Computed values

| compound | symmetry | expt. | theory | result |
|---|---|---|---|---|
| Hf4GeC3 | Pm-3m | - | DFT (PBEsol) | linear CTE α_avg (300 K) 8.654 ×10⁻⁶ K⁻¹; thermodynamic Grüneisen parameter γ_th at 300 K 2.139; constant-pressure heat capacity at 300 K 170.48 J/(mol K); 298.15 K entropy 202.64 J/(mol K) |
| tetragonal ZrO2 | - | linear thermal expansion coefficient = 10 10⁻⁶/K (tetragonal, ceramic, yttria-stabilised (Y-TZP)), heat capacity = 51.6 J/(mol K) (tetragonal, ceramic, 298 K); ZrO2 (baddeleyite, P21/c): standard entropy = 50.3 J/(mol K) (298 K) | DFT (PBEsol) | linear CTE α_avg (300 K) 11.03 ×10⁻⁶ K⁻¹; constant-pressure heat capacity at 300 K 58.14 J/(mol K); 298.15 K entropy 55.83 J/(mol K) |
| Y2O3 | R-3c | Y2O3 (Ia-3): linear thermal expansion coefficient = 8.3 10⁻⁶/K (298 K), heat capacity = 102 J/(mol K) (298 K); Y2O3 (bcc, Ia-3): Grüneisen parameter = 1.09 (high-temperature value, thermal expansion); Y2O3 (cubic, Ia-3): standard entropy = 99 J/(mol K) (298 K) | r2SCAN meta-GGA | linear CTE α_avg (300 K) 5.939 ×10⁻⁶ K⁻¹; thermodynamic Grüneisen parameter γ_th at 300 K 1.102; constant-pressure heat capacity at 300 K 102.40 J/(mol K); 298.15 K entropy 102.10 J/(mol K) |
| MgAl2B6 | R-3m | - | DFT-LDA | linear CTE α_avg (300 K) 8.090 ×10⁻⁶ K⁻¹; thermodynamic Grüneisen parameter γ_th at 300 K 1.512; constant-pressure heat capacity at 300 K 139.50 J/(mol K); 298.15 K entropy 96.39 J/(mol K) |